First-principles data

Crystal; Space group; Theory; Result
Au3 In1 Pd3 Sb1; #6; r2SCAN meta-GGA; "unit cell volume 139.6 Å³; number of formula units Z 1"
F1 Fe1 O1; #84; r2SCAN+U; "unit cell volume 131.0 Å³; number of formula units Z 4; volume per atom 10.92 Å³"
C14 TiCr2; #194; revPBE+D3; unit cell volume (Z = 4) 154.0 Å³
Ag3 F1 Se1; #146; r2SCAN meta-GGA; "unit cell volume (hexagonal axes) 303.3 Å³; number of formula units Z 3; volume per atom 20.22 Å³"